Task: estimate the DFT (LDA) result for MgScNO (No. 123).
Answer: unit cell volume (4 atoms) 40.52 Å³

Q: What does EAM (force field) give for ordered W0.5Mo0.5Ni3 (No. 187)?
A: The unit cell volume (8 atoms) is 94.46 Å³ and the volume per atom is 11.81 Å³.

Q: What does PET-MAD-S 1.6 (machine-learned potential) give for La2Sc2Si2N (No. 139)?
A: The unit cell volume (Z = 2) is 303.7 Å³.

Q: What does rev-vdW-DF2 give for MgGeO2 (No. 107)?
A: The volume of the unit cell is 119.8 Å³, the number of atoms in the cell is 8 and the volume per atom is 14.98 Å³.

Q: What does DFT-r2SCAN give for Pb4Zn2N2AsP (No. 6)?
A: The unit cell volume (Z = 1) is 230.7 Å³.

Task: estimate the SevenNet-l3i5 (machine-learned potential) result for KLiTa2O6 (No. 146).
Answer: unit cell volume (hexagonal axes) 386.6 Å³ and number of formula units Z 3

Q: What does r²SCAN+SOC give for Sr2BaAl (No. 99)?
A: The unit cell volume (Z = 1) is 182.3 Å³ and the volume per atom is 45.59 Å³.

Task: estimate the DFT-r2SCAN result for Ca8La12Fe8AgC12Sb7 (No. 225).
Answer: cell volume 4174 Å³, number of atoms in the cell 192 and volume per atom 21.74 Å³